Calculated properties

r²SCAN run on Nb2Ni9Ga (P4/mmm) finished: E_hull = 42 meV atom⁻¹, cohesion energy = 5.05 eV/atom, Fermi-level density of states = 0.65 per eV per atom, bare electronic specific heat coefficient γ = 18.4 mJ/(mol K²), ρ_calc = 9.25 g/cm³
r²SCAN run on trigonal AgZn7Ga4 (P-3m1) finished: E_hull = 75 meV atom⁻¹, cohesion energy = 1.98 eV/atom, Fermi-level density of states = 0.28 per eV per atom, bare electronic specific heat coefficient γ = 8.0 mJ/(mol K²), ρ_calc = 7.44 g/cm³
r²SCAN run on LaRhSn2 (Cmcm) finished: E_hull = 0.0 meV atom⁻¹, cohesion energy = 4.82 eV/atom, Fermi-level density of states = 0.45 per eV per atom, bare electronic specific heat coefficient γ = 4.20 mJ/(mol K²), ρ_calc = 7.98 g/cm³, E_form (SOC) = -0.841 eV/atom
r2SCAN+U+rVV10 run on trigonal K2LiMnCl6 (P-3m1) finished: E_hull = 27 meV atom⁻¹, Fermi-level density of states = 0.24 per eV per atom, bare electronic specific heat coefficient γ = 5.6 mJ/(mol K²), ρ_calc = 2.48 g/cm³
r²SCAN run on Ta2Ru5CuB2 (P4/mbm) finished: E_hull = 27 meV atom⁻¹, cohesion energy = 6.78 eV/atom, Fermi-level density of states = 0.62 per eV per atom, bare electronic specific heat coefficient γ = 14.7 mJ/(mol K²), ρ_calc = 12.57 g/cm³, E_form (SOC) = -0.410 eV/atom
r2SCAN+rVV10 run on tetragonal Ba4As2P (I-42d) finished: E_hull = 53 meV atom⁻¹, cohesion energy = 3.94 eV/atom, Fermi-level density of states = 1.06 per eV per atom, bare electronic specific heat coefficient γ = 17.57 mJ/(mol K²), ρ_calc = 5.08 g/cm³
r²SCAN run on orthorhombic Sr6Zn5 (Immm) finished: E_hull = 52 meV atom⁻¹, cohesion energy = 1.78 eV/atom, Fermi-level density of states = 0.65 per eV per atom, bare electronic specific heat coefficient γ = 16.8 mJ/(mol K²), ρ_calc = 4.02 g/cm³
r²SCAN run on Cu2HgSnTeS3 (Cm) finished: E_hull = 70 meV atom⁻¹, cohesion energy = 3.14 eV/atom, Fermi-level density of states = 0.005 per eV per atom, bare electronic specific heat coefficient γ = 0.096 mJ/(mol K²), ρ_calc = 5.95 g/cm³, E_form (SOC) = -0.312 eV/atom